Computed values

* inverse spinel dizinc stannate (No. 74), T = 300 K: r²SCAN median free path (heat carriers) 140 nm, median speed (heat carriers) 3.3 km/s, median lifetime (heat carriers) 32 ps
* PbBrI (R-3m), -1% biaxial strain in the (0001) plane: r2SCAN+D3(BJ) energy relative to the unstrained cell 0.700 meV/atom, mean in-plane stress, positive in tension -0.289 GPa
* NbInO₃ (No. 148), gap: HSE06, wavelength: 589, thickness: 500: r²SCAN calculated Kane energy of the transition across the least direct gap 0.00 eV
* NiCa₂SbO₆ (No. 2): r2SCAN+U mean Bader charge (Ca) 1.61 e, mean Bader charge (Ni) 1.51 e, mean Bader charge (Sb) 3.02 e, mean Bader charge (O) -1.29 e
* Ga₂CoZr₆ (No. 189), neutral Co-site vacancy, Co-rich growth conditions: r²SCAN unrelaxed formation energy 1.65 eV, change of net moment 0.0 μB
* Nb₃Si₂ (No. 127): r²SCAN energy of formation -0.70 eV per atom
* pyrite-type CdSe₂ (No. 205): r2SCAN+rVV10 net moment 0.00 μB per atom
* Mo₂V₂Nb (No. 166): r²SCAN electrons per atom (filled shells, Nb 4d) 4.3, band centre from the Fermi level (filled shells, Nb 4d) -2.27 eV, electrons per atom (filled shells, V 3d) 3.8, band centre from the Fermi level (filled shells, V 3d) -1.44 eV, electrons per atom (filled shells, Mo 4d) 5.4, band centre from the Fermi level (filled shells, Mo 4d) -2.17 eV
* HfCu₄Te₄ (No. 121): r2SCAN+SOC (remark: The undoped crystal's own electrons and holes change the coefficient by 10 μV/K or more up to 10¹⁸ per cm³ at 900 K, and the second set's often at heavier doping and lower temperature too. Those values hang on the gap, and on giving electrons and holes the same relaxation time. r2SCAN usually makes a gap too narrow. HSE06 gives these bands a gap of 1.88 eV) undoped conductivity over relaxation time (900 K) 0.0033 ×10¹⁸ per Ω m s
* CoSeO4·5H2O (P-1): HSE06 calculated least direct gap 4.43 eV
* diamond-structured carbon (111) with a palladium (111) overlayer: r2SCAN+rVV10 spacing 1.95 Å
* YK₃Sb₂Te₆ (No. 12): r2SCAN+rVV10 mean Bader charge (K) 0.78 e, mean Bader charge (Y) 1.87 e, mean Bader charge (Sb) 0.75 e, mean Bader charge (Te) -0.95 e
* ZnDy₂S₄ (No. 62), antisite S on the Zn sublattice: r2SCAN with HSE06 band edges (remark: 4f levels left out) transition level above valence band (+2/+1) 0.74 eV, transition level below conduction band (+2/+1) 2.58 eV, transition level above valence band (+1/0) 0.95 eV, transition level below conduction band (+1/0) 2.37 eV, transition level above valence band (0/-1) 1.21 eV, transition level below conduction band (0/-1) 2.11 eV
* IrNiCoFe (No. 47): r2SCAN+SOC spin magnetisation 1.51 T
* Ag₃Zr₂ (No. 129): r²SCAN mean Bader charge (Zr) 1.19 e, mean Bader charge (Ag) -0.76 e
* amorphous As30Se70: r2SCAN with HSE06's shift (remark: a learned potential made the glass) refractive index at 1550 nm 2.810
* CeLu2MgN4 (Cmmm): r²SCAN density 8.76 g/cm³, energy above competing phases 47 meV/atom, cohesive energy 5.83 eV/atom
* Au₂KPSe₄ (No. 23), at 6 GPa: HSE06 lowest optical phonon at the zone centre (negative if imaginary) -31.78 cm⁻¹
* RhNi₃Si₄ (No. 6): r²SCAN reflectance (450 nm) 47 %, reflectance (550 nm) 48 %, reflectance (633 nm) 48 %, reflectance (650 nm) 47 %
* Co₃Zr₂Si (No. 194): r²SCAN (remark: metallic, and in good metals electrons carry most of the heat) bulk over shear modulus 2.12, longitudinal sound speed 6.36 km/s, transverse sound speed 3.42 km/s, mean sound speed 3.82 km/s, Debye temperature 476 K, minimum lattice thermal conductivity 1.3 W/(m K)
* CdSr₄O₅ (No. 139): PBEsol lowest optical phonon at the zone centre (negative if imaginary) -57.68 cm⁻¹, mean electronic relative permittivity 4.411, long-wavelength refractive index (mean over directions) 2.100, birefringence (extraordinary less ordinary index) -0.006
* Al₉Ni₃Y₂ (No. 15): r²SCAN calculated band gap 0.00 eV
* Pr₄B₄O₁₁F₂ (No. 15): r²SCAN volume 11.1 Å³ per atom
* Ag₄Sc₃Y (No. 229): LDA (remark: doubtful: it includes the strain energy of another functional's geometry) energy of mixing from YAg and ScAg in the Pm-3m structure 20.20 meV/atom
* In₃Cd₃As₂PSe₃ (No. 156): r²SCAN shear modulus 23 GPa, Young's modulus 60 GPa
* Sc6ZrS8 (Fm-3m), Se substituting for S (6-fold site), 1 in 32: PET-OMat-S (machine-learned potential) substitution energy 0.72 eV
* CdLiCsO₂ (No. 156): MACE-MPA-0 (machine-learned potential) energy of formation -1.32 eV per atom
* AsSeI (No. 14), geometry optimized at the r²SCAN+rVV10 level: r2SCANh calculated band gap 2.10 eV
* Ti6In2C (Fm-3m): r²SCAN plasma frequency 2.26 eV, rms Fermi velocity 1.96 ×10⁵ m/s, resistivity times mean free path 21.4 ×10⁻¹⁶ Ω m², spin polarisation of current -14 %
* MgY2Ag (Fm-3m): PBEsol density of states within about 0.4 eV of the Fermi level 1.056 states/eV per atom
* Sn₂GaLa₅ (No. 140): r²SCAN plasma frequency 1.66 eV, rms Fermi velocity 2.11 ×10⁵ m/s, resistivity times mean free path 43.8 ×10⁻¹⁶ Ω m², lowest plasma frequency 1.39 eV, highest plasma frequency 2.09 eV, resistivity times mean free path along best axis 32.0 ×10⁻¹⁶ Ω m²
* TiZr₅N₆ (No. 164): PET-OMAD-S (machine-learned potential) lowest optical phonon at the zone centre (negative if imaginary) 94.88 cm⁻¹